Simulation summary

According to DFT (r2SCAN), chalcopyrite ZnSiP2 (I-42d) (at 300 K) has a lattice thermal conductivity of 28 W/(m K), an isotopically pure lattice thermal conductivity of 29 W/(m K), a lattice thermal conductivity in 100 nm grains of 7.3 W/(m K), a lattice thermal diffusivity of 15 mm²/s, an isochoric heat capacity of 1.83 MJ/(m³ K) and a heat capacity weighted anharmonic linewidth percent of frequency of 0.62.
According to TASK, Cd1 Ga4 Sb4 Se1 (Imm2, orthorhombic) has a calculated excess of the least direct gap over the band gap in TASK of 0.00 eV.
At the r²SCAN with HSE06 band edges level, Ge vacancy in Ag2HgGeS4 (Pc) (remark: further charges may be stable) shows a transition level above valence band (+2/0) of 0.86 eV, a transition level below conduction band (+2/0) of 0.67 eV, a transition level above valence band (0/-2) of 1.04 eV and a transition level below conduction band (0/-2) of 0.49 eV.
At the DFT (r2SCAN) level, Ca2 O2 Sb2 Se3 (C2/m, monoclinic) (remark: without LO-TO splitting) shows a top optical phonon of 607 cm⁻¹.
At the r²SCAN+rVV10 level, ZrRu(100) deposited on In(001) shows a work of separation of 3.48 J/m², a shortest distance across of 2.85 Å and a contact potential of 0.149 eV.
At the r²SCAN+rVV10 level, C4H14F6N2O6P2U2 (P21/c) shows a field gradient Vzz (N) of -2.48 ×10²¹ V/m², a field gradient's asymmetry (N) of 0.89, a quadrupole coupling size (N) of 1.22 MHz, a highest NQR line (N) of 1.19 MHz, a field gradient Vzz (P) of -1.92 ×10²¹ V/m² and a field gradient's asymmetry (P) of 0.40.
According to PET-OMat-S (machine-learned potential), Cu5 Ni1 Ru2 (C2/m, monoclinic) has an energy of formation of 0.23 eV per atom.
According to r²SCAN+U, SrNiO3 (Pbca) has an elongation of the equilibrium shape of 2.5, a flatness of the equilibrium shape of 1.02, a share of the equilibrium shape on its main form of face of 47 %, a mean surface energy of the equilibrium shape of 0.96 J/m², a formation energy of a 5 nm particle of -1.767 eV per atom and a sphericity of the equilibrium shape of 0.84.